With r2SCAN meta-GGA, we obtain for LaRh2P (space group Cmmm) a d$_{NN}$(Rh–P) of 2.29 Å and a d$_{NN}$(La–Rh) of 3.04 Å.

With r2SCAN meta-GGA, we obtain for Cu2 Sc1 Zn1 (space group P6$_3$/mmc) a d$_{NN}$(Cu–Zn) of 2.50 Å and a d$_{NN}$(Sc–Cu) of 2.68 Å.

Calculations on CrGeON (space group Pmc21) with r2SCAN meta-GGA yield a d$_{NN}$(Ge–N) of 1.82 Å, a d$_{NN}$(Ge–O) of 1.86 Å and a d$_{NN}$(Cr–O) of 2.07 Å.

With r2SCAN meta-GGA, we obtain for Ga1 N4 Ta1 Zn2 (space group Pmn2$_1$) a d$_{NN}$(Ga–N) of 1.94 Å, a d$_{NN}$(Ta–N) of 1.94 Å and a d$_{NN}$(Zn–N) of 2.02 Å.

Calculations on Au2 La1 Pd2 Zn1 (space group Cmmm) with r2SCAN meta-GGA yield a d$_{NN}$(Au–Zn) of 2.67 Å, a d$_{NN}$(Pd–Zn) of 2.68 Å and a d$_{NN}$(La–Au) of 3.09 Å.

With r2SCAN+rVV10, we obtain for Na2LiBr3 (space group C2/m) a d$_{NN}$(Li–Br) of 2.78 Å and a d$_{NN}$(Na–Br) of 2.86 Å.

Calculations on In1 Ir1 Zr6 (space group R$\bar{3}$) with r2SCAN meta-GGA yield a minimum Zr–Zr interatomic distance of 2.73 Å, a d$_{NN}$(Zr–Ir) of 2.78 Å and a d$_{NN}$(Zr–In) of 3.14 Å.

Calculations on Rb2MnSnTe4 (space group Fddd) with r2SCAN+rVV10 yield a d$_{NN}$(Sn–Te) of 2.75 Å, a d$_{NN}$(Mn–Te) of 2.77 Å and a d$_{NN}$(Rb–Te) of 3.81 Å.

With r2SCAN meta-GGA, we obtain for Au2 La2 Si4 Y1 Zn2 (space group Immm) a minimum Si–Si interatomic distance of 2.32 Å, a d$_{NN}$(Zn–Si) of 2.41 Å, a d$_{NN}$(Au–Si) of 2.56 Å, a d$_{NN}$(Y–Zn) of 3.15 Å and a d$_{NN}$(La–Si) of 3.22 Å.

With r2SCAN meta-GGA, we obtain for Co3 La8 Rh1 (space group Cm) a d$_{NN}$(La–Co) of 2.40 Å and a d$_{NN}$(La–Rh) of 2.71 Å.

With r2SCAN meta-GGA, we obtain for C5 Nb2 Ta4 (space group C2/m) a d$_{NN}$(Nb–C) of 2.13 Å and a d$_{NN}$(Ta–C) of 2.13 Å.

Calculations on tetragonal YOCl (space group P4/nmm) with r2SCAN meta-GGA yield a d$_{NN}$(Y–O) of 2.24 Å and a d$_{NN}$(Y–Cl) of 3.07 Å.